Q: What does DFT-r2SCAN give for La3Mg4In4 (Immm)?
A: The field gradient Vzz (Mg) is -0.60 ×10²¹ V/m², the field gradient's asymmetry (Mg) is 0.50, the quadrupole coupling size (Mg) is 2.87 MHz and the highest NQR line (Mg) is 0.825 MHz.

Task: estimate the r2SCAN+rVV10 result for CdAgAsTe₃ (Cc, No. 9).
Answer: field gradient Vzz (Ag) 8.58 ×10²¹ V/m², field gradient's asymmetry (Ag) 0.51, field gradient Vzz (Cd) -8.51 ×10²¹ V/m², field gradient's asymmetry (Cd) 0.86, field gradient Vzz (As) -8.86 ×10²¹ V/m² and field gradient's asymmetry (As) 0.34

Task: estimate the DFT-r2SCAN result for Ga₃ZnCu₄Sr₂ (P4̄m2, No. 115).
Answer: field gradient Vzz (Sr) -0.81 ×10²¹ V/m², field gradient's asymmetry (Sr) 0.38, quadrupole coupling size (Sr) 5.95 MHz, highest NQR line (Sr) 0.979 MHz, field gradient Vzz (Zn) 3.77 ×10²¹ V/m² and field gradient's asymmetry (Zn) 0.00

Task: estimate the DFT-r2SCAN result for CoLa₃C₄ (C2/m, No. 12).
Answer: field gradient Vzz (Co) -6.87 ×10²¹ V/m², field gradient's asymmetry (Co) 0.32, quadrupole coupling size (Co) 69.8 MHz and highest NQR line (Co) 14.8 MHz

Task: estimate the r2SCAN+U result for NbCrLi₄O₆ (C2, No. 5).
Answer: field gradient Vzz (Cr) -0.36 ×10²¹ V/m², field gradient's asymmetry (Cr) 0.15, quadrupole coupling size (Cr) 1.29 MHz, highest NQR line (Cr) 0.649 MHz, field gradient Vzz (Nb) 2.45 ×10²¹ V/m² and field gradient's asymmetry (Nb) 0.65

Task: estimate the DFT-r2SCAN result for Ga₃Pd₄ (R3̄, No. 148).
Answer: field gradient Vzz (Ga) 5.34 ×10²¹ V/m², field gradient's asymmetry (Ga) 0.65, quadrupole coupling size (Ga) 22.1 MHz and highest NQR line (Ga) 11.8 MHz

Task: estimate the DFT-r2SCAN result for K₂CmF₇ (C2/c, No. 15).
Answer: field gradient Vzz (K) -0.89 ×10²¹ V/m², field gradient's asymmetry (K) 0.96, quadrupole coupling size (K) 1.30 MHz and highest NQR line (K) 0.741 MHz

Q: What does r2SCAN+U give for RhNi₂Ag₃O₆ (C2/m, No. 12)?
A: The field gradient Vzz (Ni) is -0.82 ×10²¹ V/m², the field gradient's asymmetry (Ni) is 0.08, the quadrupole coupling size (Ni) is 3.22 MHz and the highest NQR line (Ni) is 1.61 MHz.

Q: What does r2SCAN+rVV10 give for C₁₆H₁₇BrO₄ (P2₁, No. 4)?
A: The field gradient Vzz (Br) is 72.7 ×10²¹ V/m², the field gradient's asymmetry (Br) is 0.05, the quadrupole coupling size (Br) is 543 MHz and the highest NQR line (Br) is 271 MHz.

Q: What does DFT-r2SCAN give for Ca2RhAuN (P4/mmm)?
A: The field gradient Vzz (Ca) is -4.22 ×10²¹ V/m², the field gradient's asymmetry (Ca) is 0.40, the quadrupole coupling size (Ca) is 4.16 MHz, the highest NQR line (Ca) is 0.877 MHz, the field gradient Vzz (Rh) is -17.4 ×10²¹ V/m² and the field gradient's asymmetry (Rh) is 0.00.

Task: estimate the r2SCAN+rVV10 result for TiS₂ (P6₃mc, No. 186).
Answer: field gradient Vzz (Ti) -1.72 ×10²¹ V/m², field gradient's asymmetry (Ti) 0.00, quadrupole coupling size (Ti) 10.3 MHz and highest NQR line (Ti) 2.20 MHz

Task: estimate the r2SCAN+U result for FeLa₂CaO₆ (C2/m, No. 12).
Answer: field gradient Vzz (Ca) -2.22 ×10²¹ V/m², field gradient's asymmetry (Ca) 0.96, quadrupole coupling size (Ca) 2.19 MHz, highest NQR line (Ca) 0.422 MHz, field gradient Vzz (La) -15.0 ×10²¹ V/m² and field gradient's asymmetry (La) 0.91

Task: estimate the DFT-r2SCAN result for Nb4SiSb2 (I4/mcm).
Answer: field gradient Vzz (Nb) 4.05 ×10²¹ V/m², field gradient's asymmetry (Nb) 0.80, quadrupole coupling size (Nb) 31.3 MHz, highest NQR line (Nb) 4.94 MHz, field gradient Vzz (Si) 3.35 ×10²¹ V/m² and field gradient's asymmetry (Si) 0.00

Q: What does DFT-r2SCAN give for MgCa₁₄Sr (P4/mmm, No. 123)?
A: The field gradient Vzz (Sr) is -0.17 ×10²¹ V/m², the field gradient's asymmetry (Sr) is 0.00, the quadrupole coupling size (Sr) is 1.29 MHz, the highest NQR line (Sr) is 0.214 MHz and the field gradient Vzz (Mg) is -0.04 ×10²¹ V/m².

Q: What does DFT-r2SCAN give for ZnAu₂Sc₃ (P4/mmm, No. 123)?
A: The field gradient Vzz (Zn) is 1.73 ×10²¹ V/m², the field gradient's asymmetry (Zn) is 0.00, the quadrupole coupling size (Zn) is 5.10 MHz and the highest NQR line (Zn) is 1.53 MHz.

Task: estimate the r2SCAN+rVV10 result for Na₂KAsS₄ (I4̄2m, No. 121).
Answer: field gradient Vzz (S) 22.1 ×10²¹ V/m², field gradient's asymmetry (S) 0.02, quadrupole coupling size (S) 37.1 MHz and highest NQR line (S) 18.5 MHz

Task: estimate the DFT-r2SCAN result for Ni₈V₂Ge (C2/m, No. 12).
Answer: field gradient Vzz (V) 1.10 ×10²¹ V/m², field gradient's asymmetry (V) 0.20, quadrupole coupling size (V) 1.39 MHz, highest NQR line (V) 0.296 MHz, field gradient Vzz (Ge) 2.34 ×10²¹ V/m² and field gradient's asymmetry (Ge) 0.90

Q: What does DFT-r2SCAN give for In₃PdSr₄ (Pmm2, No. 25)?
A: The field gradient Vzz (Pd) is -8.69 ×10²¹ V/m², the field gradient's asymmetry (Pd) is 0.40, the quadrupole coupling size (Pd) is 139 MHz and the highest NQR line (Pd) is 40.4 MHz.

Task: estimate the r2SCAN+rVV10 result for UAcCeS₆ (P3̄1c, No. 163).
Answer: field gradient Vzz (Ac) 6.82 ×10²¹ V/m², field gradient's asymmetry (Ac) 0.00, field gradient Vzz (S) 0.29 ×10²¹ V/m², field gradient's asymmetry (S) 0.57, quadrupole coupling size (S) 0.493 MHz and highest NQR line (S) 0.259 MHz

Q: What does DFT-r2SCAN give for Sn₄Pd₃RhLa₂ (P4̄m2, No. 115)?
A: The field gradient Vzz (La) is 2.59 ×10²¹ V/m², the field gradient's asymmetry (La) is 0.61, the quadrupole coupling size (La) is 12.9 MHz, the highest NQR line (La) is 2.65 MHz, the field gradient Vzz (Rh) is -1.93 ×10²¹ V/m² and the field gradient's asymmetry (Rh) is 0.00.

Task: estimate the DFT-r2SCAN result for NiCr₃B₃ (Cmcm, No. 63).
Answer: field gradient Vzz (Ni) -1.95 ×10²¹ V/m², field gradient's asymmetry (Ni) 0.53, quadrupole coupling size (Ni) 7.66 MHz and highest NQR line (Ni) 4.00 MHz

Task: estimate the DFT-r2SCAN result for Ru₂CaSb₃ (Cmcm, No. 63).
Answer: field gradient Vzz (Ca) 0.47 ×10²¹ V/m², field gradient's asymmetry (Ca) 0.32, quadrupole coupling size (Ca) 0.462 MHz and highest NQR line (Ca) 0.098 MHz

Task: estimate the DFT-r2SCAN result for GaRhRuTa (I4̄m2, No. 119).
Answer: field gradient Vzz (Ta) -2.48 ×10²¹ V/m², field gradient's asymmetry (Ta) 0.00, quadrupole coupling size (Ta) 190 MHz, highest NQR line (Ta) 40.8 MHz, field gradient Vzz (Ru) 2.64 ×10²¹ V/m² and field gradient's asymmetry (Ru) 0.00

Task: estimate the DFT-r2SCAN result for CrFeN₂ (I4̄2d, No. 122).
Answer: field gradient Vzz (N) -0.37 ×10²¹ V/m², field gradient's asymmetry (N) 0.27, quadrupole coupling size (N) 0.184 MHz and highest NQR line (N) 0.150 MHz